Crystal & Space group & Case & Functional & Remark & Result \\
\hline
Ca₃GeO₅ & P-43m & - & GGA-PBEsol & - & minimum optical phonon frequency ω_min at the Γ point (imaginary modes negative) 150.1 cm-1; mean electronic dielectric constant ε∞ 3.620; long-wavelength refractive index n∞ averaged over polarisation directions 1.903; refractive index difference ne − no 0.000 \\
NbGa & Cmcm & - & GGA-PBEsol & - & minimum optical phonon frequency ω_min at the Γ point (imaginary modes negative) 96.03 cm-1 \\
HfTa2WO10 & P4mm & +3.6% shear strain between [110] and [001] & CHGNet 0.3.0 (machine-learned potential) & - & minimum optical phonon frequency ω_min at the Γ point (imaginary modes negative) 18.80 cm-1 \\
CuSnS3 & R-3 & -2.25% uniaxial strain along [0001] & LDA & doubtful: it relaxed to a cell whose proportions differ from the given one's by over 8% & minimum optical phonon frequency ω_min at the Γ point (imaginary modes negative) 19.24 cm-1 \\
CaIn₂TiO₆ & R3 & - & r²SCAN & - & minimum optical phonon frequency ω_min at the Γ point (imaginary modes negative) 128.0 cm-1; mean electronic dielectric constant ε∞ 4.549; long-wavelength refractive index n∞ averaged over polarisation directions 2.133; refractive index difference ne − no -0.079 \\
Cs₄KF₅ & I4 & - & GGA-PBEsol & - & minimum optical phonon frequency ω_min at the Γ point (imaginary modes negative) 39.29 cm-1; mean electronic dielectric constant ε∞ 2.368; long-wavelength refractive index n∞ averaged over polarisation directions 1.539; refractive index difference ne − no 0.001 \\
NiFeSe₂ & P-4m2 & - & rVV10 & not the ground state & minimum optical phonon frequency ω_min at the Γ point (imaginary modes negative) 114.3 cm-1 \\
α-GeTe & R3m & +0.75% shear strain between [0001] and [1-100] & r²SCAN & - & minimum optical phonon frequency ω_min at the Γ point (imaginary modes negative) 105.2 cm-1 \\
Rb2LiAlF6 & Fm-3m & - & GGA-PBEsol & - & minimum optical phonon frequency ω_min at the Γ point (imaginary modes negative) 110.1 cm-1; mean electronic dielectric constant ε∞ 2.215; long-wavelength refractive index n∞ averaged over polarisation directions 1.488; refractive index difference ne − no 0.000 \\
Pb₃ZrTi₂O₉ & P4mm & - & MACE-MPA-0 (machine-learned potential) & - & minimum optical phonon frequency ω_min at the Γ point (imaginary modes negative) 16.18 cm-1 \\
MoCo & P4/mmm & -2% biaxial strain in the (001) plane & r²SCAN & - & minimum optical phonon frequency ω_min at the Γ point (imaginary modes negative) 183.1 cm-1 \\
Lu₃CuO₆ & P-1 & ε = +3% along [100], all other strain components zero & r²SCAN & - & minimum optical phonon frequency ω_min at the Γ point (imaginary modes negative) 76.74 cm-1 \\
VPt₂Se₄Te₂ & C2/m & - & rVV10 & - & minimum optical phonon frequency ω_min at the Γ point (imaginary modes negative) -70.12 cm-1 \\
alpha-quartz SiO₂ & P3₂21 & under +2.25% shear between [1-100] and [0001] & HSE06 & - & minimum optical phonon frequency ω_min at the Γ point (imaginary modes negative) 116.6 cm-1 \\
Sr₂CuAg & P4/mmm & - & PET-OMAD-S (machine-learned potential) & - & minimum optical phonon frequency ω_min at the Γ point (imaginary modes negative) 69.52 cm-1 \\
Fr₄SeS₅ & Cm & - & GGA-PBEsol & - & minimum optical phonon frequency ω_min at the Γ point (imaginary modes negative) 22.06 cm-1 \\
RbZnLuBr₆ & P312 & - & GGA-PBEsol & - & minimum optical phonon frequency ω_min at the Γ point (imaginary modes negative) 34.69 cm-1; mean electronic dielectric constant ε∞ 3.234; long-wavelength refractive index n∞ averaged over polarisation directions 1.798; refractive index difference ne − no -0.174 \\
SrPt3Sn2 & P6/mmm & - & HSE06 & - & minimum optical phonon frequency ω_min at the Γ point (imaginary modes negative) -43.58 cm-1 \\
AgAlO2 & P63/mmc & +0.75% biaxial strain in the (11-20) plane & r2SCAN+D3(BJ) & - & minimum optical phonon frequency ω_min at the Γ point (imaginary modes negative) 49.56 cm-1; mean electronic dielectric constant ε∞ 5.337; long-wavelength refractive index n∞ averaged over polarisation directions 2.310 \\
Y4Al3GaO12 & P-1 & - & GGA-PBEsol & - & minimum optical phonon frequency ω_min at the Γ point (imaginary modes negative) 123.5 cm-1 \\
AuBO2 & Cc & on the lattice of AgBO2 & GGA-PBEsol & - & minimum optical phonon frequency ω_min at the Γ point (imaginary modes negative) 76.14 cm-1 \\
TiMnSn₂O₈ & Immm & - & GGA-PBEsol & - & minimum optical phonon frequency ω_min at the Γ point (imaginary modes negative) 91.55 cm-1 \\
Ga₄BP₄Sb & R3m & under 12 GPa pressure & r²SCAN & - & minimum optical phonon frequency ω_min at the Γ point (imaginary modes negative) 35.40 cm-1 \\
IF₃ & Cmc2₁ & under 1 GPa pressure & LDA & doubtful: it relaxed to a cell whose proportions differ from the given one's by over 8% & minimum optical phonon frequency ω_min at the Γ point (imaginary modes negative) 100.5 cm-1 \\